DFT results

With PBEsol+DMFT, we obtain for ordered Co2Si0.5Ge0.5 in Pmn21, no. 31 (in the unit cell of Ru4SiGe) a largest long-lived d-shell local moment in the paramagnetic state of 0.752 μ_B, a max. d-shell μ_inst of 1.575 μ_B and a mass enhancement m*/m of 2.140.

With r2SCAN+U, we obtain for CsKPuBr6 in Cc a mean Bader basin volume V_Bader of Cs of 39.4 Å^3, a mean Bader basin volume V_Bader of K of 25.2 Å^3, a mean Bader basin volume V_Bader of Pu of 19.1 Å^3 and a mean Bader basin volume V_Bader of Br of 42.0 Å^3.

With r²SCAN, we obtain for Sc4Pt5In in P4/mmm, no. 123 a density of states at the Fermi energy including spin-orbit interaction of 0.41 per eV per atom.

With r²SCAN, we obtain for Ag3(SO4)F in P-43m a heat capacity per unit mass at constant volume and 298 K of 0.398 J/(g K).

With r²SCAN, we obtain for MgVRh in P4/nmm, no. 129 a bulk modulus of 98 GPa.

With r²SCAN, we obtain for mawsonite (Cu6Fe2SnS8) a ΔE_hull of 9 meV atom⁻¹, an E_coh of 3.95 eV atom⁻¹, a mass density of 4.73 g/cm^3 and a SOC-corrected formation energy of -0.448 eV atom⁻¹. As measured, it has a density of 4.65 g/cm³ (mawsonite, X-ray density, X-ray diffraction).

With r²SCAN, we obtain for TiFeRuGe in F-43m, no. 216 a centroid of the Ti-projected phonon DOS of 269 cm⁻¹, a centroid of the Fe-projected phonon DOS of 232 cm⁻¹, a centroid of the Ru-projected phonon DOS of 205 cm⁻¹ and a centroid of the Ge-projected phonon DOS of 200 cm⁻¹.

With HSE06, we obtain for C16H18CuN4O12 in P-1, no. 2 a largest sphere-integrated Cu moment magnitude of 0.77 μ_B.

With r2SCAN+rVV10, we obtain for P63mc AlN(10-10) on P63mc ZnO(10-10) an interfacial work of separation of 3.75 J/m², a minimum interfacial distance of 1.83 Å and an interface dipole Δ of 0.0255 eV.

Calculations on SrAg3Au8 in R3m, no. 160 with r²SCAN yield a calculated SOC-corrected band gap of 0.00 eV.

Calculations on ZrNbMn4 in F-43m (double counting: fixed, bands: r2scan, kelvin: 600) with r2SCAN+DMFT at 600 K with a fixed double counting yield a relative DMFT spectral weight of the magnetic ions at the poorer gap edge (taken as 0 for no gap or a gap set by a wide band) of 0.00 %.

Calculations on Ba3CaSn2O6 in P-3m1, no. 164 with r²SCAN yield an average electronic permittivity εel of 4.52.

With r²SCAN, we obtain for the (111) NiRuGa2 surface in P4/mmm, no. 123 (terminated by NiRuGa2 over NiRuGa2) a γ_surf of 1.4 J/m².

Calculations on Sn on the Al site (SnAl) (next to 6 C) in Al2CO (aluminium monoxycarbide) in R-3m, no. 166 (1/16 substitution) with r²SCAN yield an a of 3.092 Å, a lattice constant c of 29.71 Å, an average bond length at the dopant site (6 nearest neighbors) of 2.284 Å and a relative change in volume per atom of 3.834 %.

Calculations on electrons in Th3P4 in I-43d with HSE06+SOC yield a largest ratio of power factor to scattering time at 300 K of 4.2 ×10¹⁰ W/(m K² s), a largest ratio of power factor to scattering time at 600 K of 11 ×10¹⁰ W/(m K² s) and a largest ratio of power factor to scattering time at 900 K of 24 ×10¹⁰ W/(m K² s).

With HSE06, we obtain for GeTcO4 in P21/c a calculated Eg (direct) of 2.53 eV, a mass density of 6.41 g/cm^3 and a formation energy ΔEcp relative to the most competing phases of 18 meV atom⁻¹.

With r²SCAN, we obtain for BeZn3SeTe3 in Pmm2, no. 25 a formation energy of -0.6 eV atom⁻¹.

Calculations on the (110) Co2PtNi2 surface in I4/mmm, no. 139 (5.5 Å thin film) with PBEsol yield a N(E) within ~0.2 eV of EF of 1.493 states/eV per atom, a near-EF spin polarization of -57.82 % and a largest atomic spin magnetic moment of 1.920 μ_B.

Calculations on MgB2O4 (magnesium metaborate) in Pbcn, no. 60 with r2SCAN+rVV10 yield an average volume per atom of 10 A^3/atom.

With r²SCAN, we obtain for Ti3MoRh2 in P4/mmm, no. 123 (in the unit cell of Ti3MoCu2) a ρ0 × λ (∥ c) of 18.77 10⁻¹⁶ Ω m².

Calculations on AgCrGeS3 in Cmcm with r²SCAN yield a principal EFG component Vzz at the Ge site of -9.79 ×10²¹ V/m², a Ge-site field-gradient asymmetry parameter of 0.26, a Ge quadrupolar coupling magnitude of 46.4 MHz and a maximum germanium nuclear quadrupole resonance (NQR) frequency of 7.69 MHz.

Calculations on Y3MnGaS7 in P63, no. 173 (calculated at 600 K) with r²SCAN yield a wavenumber below which vibrational modes carry 50% of the heat current of 42 cm⁻¹ and a wavenumber below which vibrational modes carry 90% of the heat current of 101 cm⁻¹.

Calculations on a B vacancy defect (VB) in h-boron nitride in P63/mmc, no. 194 with PBE0 (remark: v_B(-3) may not be converged; v_B can rearrange into a lower defect) yield a (-2/-3) level relative to the valence band maximum of 5.05 eV.

Calculations on MgHg3S2Se2 in R3m, no. 160 with MACE-MPA-0 (machine-learned potential) yield an average volume per atom of 22 A^3/atom.

With r²SCAN, we obtain for Sc5Al2Te2 in Cmce a number of 3d electrons per scandium atom in filled states of 1.9, a barycentre of the filled part of the Sc 3d band referenced to the Fermi energy of -1.70 eV, a number of 3p electrons per aluminum atom in filled states of 2.7, a barycentre of the filled part of the Al 3p band referenced to the Fermi energy of -1.91 eV, a number of 5s electrons per tellurium atom in filled states of 1.7 and a barycentre of the filled part of the Te 5s band referenced to the Fermi energy of -12.56 eV.

With r2SCAN+U shifted to the HSE06 gap, we obtain for CsV4Se8O24Cl in I4, no. 79 a refractive index at 589 nm (E ⊥ c) of 1.90 and a refractive index nc at 589 nm of 2.10.

With PBEsol+SOC, we obtain for MnSnN2 in I-42d, no. 122 (remark: not the ground state) a N(E) within ~0.2 eV of EF of 0.154 states/eV per atom, a largest atomic spin magnetic moment of 4.225 μ_B and a largest absolute orbital contribution to an atom's magnetic moment of 0.003 μ_B.

With HSE06, we obtain for La3SbO3 in C2/m, no. 12 a calculated Eg (direct) of 1.41 eV, a mass density of 6.31 g/cm^3 and a formation energy ΔEcp relative to the most competing phases of -10 meV atom⁻¹.

With r²SCAN, we obtain for Ca2Pd2Zn in C2/c a principal EFG component Vzz at the Ca site of 2.65 ×10²¹ V/m², a Ca-site field-gradient asymmetry parameter of 0.60, a Ca quadrupolar coupling magnitude of 2.61 MHz, a maximum calcium nuclear quadrupole resonance (NQR) frequency of 0.539 MHz, a principal EFG component Vzz at the Pd site of -12.7 ×10²¹ V/m² and a Pd-site field-gradient asymmetry parameter of 0.68.

Calculations on InNiSn in P42/mmc, no. 131 with HSE06 (remark: without LO-TO splitting) yield a highest-frequency Γ mode without LO–TO splitting of 198 cm⁻¹.

With r²SCAN, we obtain for BiAlTeO6 in P312, no. 149 a number of 6s electrons per bismuth atom in filled states of 1.9, a centre of gravity of the occupied Bi 6s states with respect to the top of the valence band of -8.24 eV, a number of 6p electrons per bismuth atom in filled states of 1.2, a centre of gravity of the occupied Bi 6p states with respect to the top of the valence band of -4.37 eV, a number of 3p electrons per aluminum atom in filled states of 0.6 and a centre of gravity of the occupied Al 3p states with respect to the top of the valence band of -4.47 eV.

Calculations on tetragonal ZnF2(101) with an orthorhombic Si2N2O(100) overlayer with r2SCAN+rVV10 with HSE06 band edges yield a VBO (Si2N2O relative to ZnF2) of 0.96 eV and a CBO (Si2N2O relative to ZnF2) of 1.46 eV.